{"compound": "Hf0.5Al0.25La0.25OxNy glass (N/(N+O) = 0.11)", "method": "r2SCAN+rVV10", "remark": "a learned potential made the glass; this method failed its lab check; its conductivities tend to be low", "thermal conductivity (Allen-Feldman, 100 K) [W m⁻¹ K⁻¹]": 0.386, "thermal conductivity (Allen-Feldman, 150 K) [W m⁻¹ K⁻¹]": 0.529, "thermal conductivity (Allen-Feldman, 200 K) [W m⁻¹ K⁻¹]": 0.638, "thermal conductivity (Allen-Feldman, 250 K) [W m⁻¹ K⁻¹]": 0.717, "thermal conductivity (Allen-Feldman, 400 K) [W m⁻¹ K⁻¹]": 0.845, "thermal conductivity (Allen-Feldman, 500 K) [W m⁻¹ K⁻¹]": 0.885}
{"compound": "Si0.1C0.83N0.07 glass (3.096 g/cc)", "method": "r2SCAN+rVV10", "remark": "a learned potential made the glass; the glass is under strong stress; this method failed its lab check; its conductivities tend to be low", "thermal conductivity (Allen-Feldman, 100 K) [W m⁻¹ K⁻¹]": 0.428, "thermal conductivity (Allen-Feldman, 150 K) [W m⁻¹ K⁻¹]": 0.790, "thermal conductivity (Allen-Feldman, 200 K) [W m⁻¹ K⁻¹]": 1.14, "thermal conductivity (Allen-Feldman, 250 K) [W m⁻¹ K⁻¹]": 1.46, "thermal conductivity (Allen-Feldman, 400 K) [W m⁻¹ K⁻¹]": 2.11, "thermal conductivity (Allen-Feldman, 500 K) [W m⁻¹ K⁻¹]": 2.36}
{"compound": "glassy Sn0.45Zn0.28Ga0.19In0.08Ox", "method": "r2SCAN+rVV10", "remark": "a learned potential made the glass; this method failed its lab check; its conductivities tend to be low", "thermal conductivity (Allen-Feldman, 600 K) [W m⁻¹ K⁻¹]": 0.912}
{"compound": "Zr0.51Al0.37La0.12O1.755 glass", "method": "r2SCAN+rVV10", "remark": "a learned potential made the glass; this method failed its lab check; its conductivities tend to be low", "thermal conductivity (Allen-Feldman, 100 K) [W m⁻¹ K⁻¹]": 0.444, "thermal conductivity (Allen-Feldman, 150 K) [W m⁻¹ K⁻¹]": 0.645, "thermal conductivity (Allen-Feldman, 200 K) [W m⁻¹ K⁻¹]": 0.795, "thermal conductivity (Allen-Feldman, 250 K) [W m⁻¹ K⁻¹]": 0.902, "thermal conductivity (Allen-Feldman, 400 K) [W m⁻¹ K⁻¹]": 1.08, "thermal conductivity (Allen-Feldman, 500 K) [W m⁻¹ K⁻¹]": 1.13}